Sc₆PdBi₂ [P6̄2m] by DFT (r2SCAN) => total magnetic moment per atom 0.50 μB/atom
BaHf(BO₃)₂ [R3̄] by r2SCAN0 => total magnetic moment per atom 0.00 μB/atom
Ca₂NiCl₂ [P3̄m1] by r2SCAN+rVV10 => total magnetic moment per atom 0.00 μB/atom
Ti3Mn2Fe [P4/mmm], -1.5% biaxial strain in the (001) plane by DFT (LDA) => total magnetic moment per atom 0.00 μB/atom
Y₂MgN [P6₃/mmc] by DFT (r2SCAN) => total magnetic moment per atom 0.00 μB/atom
Ba₂NiZn [Amm2] by DFT (r2SCAN) => total magnetic moment per atom 0.00 μB/atom
TiO(NO₃)₂ [Imm2] by r2SCAN+U+rVV10 => total magnetic moment per atom 0.00 μB/atom
Si₂Se₃ [P3̄] by r2SCAN+rVV10 => total magnetic moment per atom 0.00 μB/atom